Calculated properties

According to r²SCAN + SOC, hole transport in SrO3 (Aea2) has a Seebeck coefficient (1e+18 cm⁻³ doping, 900 K) of 741 uV/K, a Seebeck coefficient (1e+19 cm⁻³ doping, 900 K) of 543 uV/K, a Seebeck coefficient (1e+20 cm⁻³ doping, 900 K) of 346 uV/K and a Seebeck coefficient (1e+21 cm⁻³ doping, 900 K) of 163 uV/K.
According to HSE06 + SOC, hole transport in orthorhombic CsAgCl2 has a Seebeck coefficient (1e+18 cm⁻³ doping, 900 K) of 765 uV/K, a Seebeck coefficient (1e+19 cm⁻³ doping, 900 K) of 567 uV/K, a Seebeck coefficient (1e+20 cm⁻³ doping, 900 K) of 368 uV/K and a Seebeck coefficient (1e+21 cm⁻³ doping, 900 K) of 170 uV/K.
At the r²SCAN + SOC level, electrons in Sr2Sb2O7 (Imma) shows a Seebeck coefficient (1e+18 cm⁻³ doping, 900 K) of -498 uV/K, a Seebeck coefficient (1e+19 cm⁻³ doping, 900 K) of -302 uV/K and a Seebeck coefficient (1e+20 cm⁻³ doping, 900 K) of -129 uV/K.
According to r²SCAN + SOC, electron transport in CaNbF7 (P21/m) (remark: The electrons are so heavy that they may hop rather than move in bands, which the calculation assumes) has a Seebeck coefficient (1e+18 cm⁻³ doping, 900 K) of -876 uV/K, a Seebeck coefficient (1e+19 cm⁻³ doping, 900 K) of -678 uV/K, a Seebeck coefficient (1e+20 cm⁻³ doping, 900 K) of -479 uV/K and a Seebeck coefficient (1e+21 cm⁻³ doping, 900 K) of -280 uV/K.
At the HSE06 + SOC level, hole transport in Zn2GeSiAs4 (I-42m) shows a Seebeck coefficient (1e+18 cm⁻³ doping, 900 K) of -59 uV/K, a Seebeck coefficient (1e+19 cm⁻³ doping, 900 K) of 259 uV/K, a Seebeck coefficient (1e+20 cm⁻³ doping, 900 K) of 237 uV/K and a Seebeck coefficient (1e+21 cm⁻³ doping, 900 K) of 108 uV/K.
At the HSE06 + SOC level, hole transport in La3CuSiSe7 (P63) shows a Seebeck coefficient (1e+18 cm⁻³ doping, 900 K) of 670 uV/K, a Seebeck coefficient (1e+19 cm⁻³ doping, 900 K) of 472 uV/K, a Seebeck coefficient (1e+20 cm⁻³ doping, 900 K) of 277 uV/K and a Seebeck coefficient (1e+21 cm⁻³ doping, 900 K) of 95 uV/K.
At the HSE06 + SOC level, hole transport in Y2VO4(PO4) (I-4m2) shows a Seebeck coefficient (1e+18 cm⁻³ doping, 900 K) of 868 uV/K, a Seebeck coefficient (1e+19 cm⁻³ doping, 900 K) of 669 uV/K, a Seebeck coefficient (1e+20 cm⁻³ doping, 900 K) of 471 uV/K and a Seebeck coefficient (1e+21 cm⁻³ doping, 900 K) of 277 uV/K.
At the r²SCAN + SOC level, electron transport in C16H16CdN6O8 (P-1) (remark: The electrons are so heavy that they may hop rather than move in bands, which the calculation assumes) shows a Seebeck coefficient (1e+18 cm⁻³ doping, 900 K) of -759 uV/K, a Seebeck coefficient (1e+19 cm⁻³ doping, 900 K) of -560 uV/K, a Seebeck coefficient (1e+20 cm⁻³ doping, 900 K) of -361 uV/K and a Seebeck coefficient (1e+21 cm⁻³ doping, 900 K) of -152 uV/K.